Calculated properties

Al4TiGeO10 [No. 38] by r²SCAN -> lowest optical phonon at the zone centre (negative if imaginary) 164.6 cm⁻¹
CdHg2Zn2Se5 [No. 160] by SevenNet-l3i5 (machine-learned potential) -> lowest optical phonon at the zone centre (negative if imaginary) 19.69 cm⁻¹
CdZn4Te4S [No. 82] by HSE -> lowest optical phonon at the zone centre (negative if imaginary) 58.50 cm⁻¹
KNaO6At2 [No. 146] by GGA-PBEsol -> lowest optical phonon at the zone centre (negative if imaginary) 78.18 cm⁻¹
Hf2SnSe6 [No. 164], +1.5% biaxial strain in the (0001) plane, other dimensions held by HSE06+D3 -> lowest optical phonon at the zone centre (negative if imaginary) 12.77 cm⁻¹
HfAuAl [No. 187] by PET-OMat-S (machine-learned potential) -> lowest optical phonon at the zone centre (negative if imaginary) 76.55 cm⁻¹
Fe2Co3Mn [No. 99] by r²SCAN -> lowest optical phonon at the zone centre (negative if imaginary) 78.96 cm⁻¹
In2AsN [No. 123], at 8 GPa by LDA -> lowest optical phonon at the zone centre (negative if imaginary) -139.5 cm⁻¹
ZrTe2S6 [C2/m], -2% biaxial strain in the (001) plane by HSE06+D3(BJ) -> lowest optical phonon at the zone centre (negative if imaginary) -77.75 cm⁻¹
LuBrI2 [No. 11], +0.75% biaxial strain in the (010) plane by rVV10 -> lowest optical phonon at the zone centre (negative if imaginary) 32.48 cm⁻¹
Si5CGe4 [No. 119] by GGA-PBEsol -> lowest optical phonon at the zone centre (negative if imaginary) 72.50 cm⁻¹
LaPtI [No. 164], +2.25% biaxial strain in the (0001) plane by HSE06+D3 -> lowest optical phonon at the zone centre (negative if imaginary) 39.45 cm⁻¹
SrAuSb [No. 187], -0.8% uniaxial strain along [11-20] by MACE-MPA-0 (machine-learned potential) -> lowest optical phonon at the zone centre (negative if imaginary) 27.31 cm⁻¹
PtFe2 [Fm-3m] by LDA -> lowest optical phonon at the zone centre (negative if imaginary) 167.8 cm⁻¹
Hf2ZnN [R-3m], +2.4% biaxial strain in the (0001) plane by HSE -> lowest optical phonon at the zone centre (negative if imaginary) 113.0 cm⁻¹
Mg2Zn2STe3 [No. 8] by MACE-MPA-0 (machine-learned potential) -> lowest optical phonon at the zone centre (negative if imaginary) 43.13 cm⁻¹
InGa2Al3Sb6 [No. 156], at 4 GPa by MACE-MPA-0 (machine-learned potential) -> lowest optical phonon at the zone centre (negative if imaginary) 25.51 cm⁻¹
ZrSnO4 [No. 65], at 4 GPa by rigid-ion Morse (force field) -> lowest optical phonon at the zone centre (negative if imaginary) 143.7 cm⁻¹
MgB2C2 [No. 58], +3.6% shear strain between [010] and [001] by r2SCAN+D3(BJ)-ATM -> lowest optical phonon at the zone centre (negative if imaginary) 153.4 cm⁻¹, mean electronic relative permittivity 7.718, long-wavelength refractive index (mean over directions) 2.778
IrCu3 [No. 221] by HSE -> lowest optical phonon at the zone centre (negative if imaginary) 151.3 cm⁻¹
MoSiGe [No. 153] by r²SCAN -> lowest optical phonon at the zone centre (negative if imaginary) 154.2 cm⁻¹
Cu5Ge [No. 12] by PET-OMat-S (machine-learned potential) -> lowest optical phonon at the zone centre (negative if imaginary) 106.4 cm⁻¹
C4Cl3CoO4Sn [No. 146] by r2SCAN+D3(BJ) -> lowest optical phonon at the zone centre (negative if imaginary) 49.99 cm⁻¹
Au2AgZn [No. 123], at 12 GPa by PET-MAD-S 1.6 (machine-learned potential) -> lowest optical phonon at the zone centre (negative if imaginary) 73.93 cm⁻¹